First-principles data

At the r²SCAN level, Rb₂AgLuF₆ [I4/m] shows a 4f orbital population per Lu atom (occupied states) of 14, a lutetium 4f band centre (filled states only, valence band top at zero) of -2.02 eV, a 2p orbital population per F atom (occupied states) of 5.7 and a fluorine 2p band centre (filled states only, valence band top at zero) of -3.76 eV.

According to r²SCAN, La₂Fe₃Co [R3̄m] has a nearest-neighbour spacing d(Fe–Fe) of 2.65 Å, a shortest Fe–Co bond length of 2.67 Å and a shortest La–Co bond length of 3.11 Å.

According to HSE06, FrNa₂Be₆(BO₃)₅ [C2] has a computed direct band gap of 6.10 eV, a computed fundamental gap including spin–orbit effects of 6.09 eV and a computed smallest direct gap including spin–orbit coupling (SOC) of 6.09 eV.

According to r²SCAN, SrSc4Mg5 [P4/mmm] has a magnetisation μ0M of 0.021 T and a P(EF) of -5 %.

At the r2SCAN+U level, Ge3MoO6 [P312] shows a magnetic moment of 0.00 Bohr magnetons per atom.

According to r2SCAN+rVV10, CsCeSnS4 [P21/m] has an electric field gradient Vzz at Cs of 4.84 ×10²¹ V/m², a cesium electric field gradient (EFG) asymmetry parameter of 0.39, a Cs NQCC (absolute value) of 0.402 MHz, a max. NQR freq. (Cs) of 0.085 MHz, an electric field gradient Vzz at Sn of -5.31 ×10²¹ V/m² and a tin electric field gradient (EFG) asymmetry parameter of 0.82.

At the r2SCAN + SOC level, Y2ZrSe5 [Pnma] shows a VB spin splitting of 0.00 meV, a valence-band spin-splitting strength αv of 0.00 eV Å, a conduction band spin-splitting energy of 0.00 meV and a spin-splitting coefficient αCB of 0.00 eV Å.

At the PBEsol level, AlBN₂ [Pmc2₁] shows a lowest Γ-point phonon frequency excluding acoustic modes (imaginary reported as negative) of 251.3 cm^-1, a mean phonon thermal conductivity κph at a temperature of 300 K of 72.80 W/(m·K) and an average lattice thermal conductivity of the isotopically pure crystal at room temperature of 73.98 W/(m·K).

At the r2SCAN+U+rVV10 shifted to the HSE06 gap level, CsMn₂Br₆ [C2/m] shows a refractive index at 589 nm nearly normal to the bc plane of 1.66, a refractive index (589 nm, 9° from c) of 1.85 and a refractive index n along [010] at λ = 589 nm of 2.34.

According to r2SCAN with HSE06 band edges, interstitial N (Nᵢ) in luzonite-type InGa₃N₄ (host decomposition products as atomic reservoirs) (remark: further charges may be stable) has a formation energy in the +2 charge state with the Fermi level at the valence band maximum of 1.99 eV, a formation energy in the +1 charge state with the Fermi level at the valence band maximum of 2.70 eV, a formation energy in the 0 charge state with the Fermi level at the valence band maximum of 4.36 eV and a formation energy in the -1 charge state with the Fermi level at the valence band maximum of 6.79 eV.

At the r²SCAN level, CaTa₂O₃(PO₄)₂ [C2/c] (600 K) shows a heat-carrier mean free path (median) of 7.3 nm, a median group velocity of heat-carrying phonons of 2.8 km s⁻¹ and a median τ of heat-carrying phonons of 2.8 ps.

At the r²SCAN level, ScRhPdZn [F4̄3m] shows a mean Bader charge on scandium atoms of 1.60 e, a mean Bader charge on rhodium atoms of -0.98 e, a mean Bader charge on palladium atoms of -0.85 e and a mean Bader charge on zinc atoms of 0.23 e.